{"formula": "Au3TaTe4", "sg": "P-43m", "case": "temperature: 300, bands: hse06, doping: 19", "xc": "Boltzmann transport at a constant relaxation time (r2SCAN's bands fitted to HSE06's, with spin-orbit coupling)", "Seebeck coefficient at 300 K and a hole concentration of 10¹⁹ cm⁻³ in the constant relaxation time approximation [μV K⁻¹]": 225, "conductivity mass of holes (p = 10¹⁹ cm⁻³, T = 300 K) [m0]": 0.37, "Nv*K* for 10¹⁹ holes/cm³ at T = 300 K": 1.9, "p-type power factor maximised over carrier concentration at 300 K for a 10 fs scattering time [μW/(cm K²)]": 4.8, "p-type PF_max (best axis, 300 K, τ = 10 fs) [μW/(cm K²)]": 4.8, "ratio of the maximum p-type power factor along the best axis to the worst-axis power factor at the same carrier concentration and 300 K": 1.0}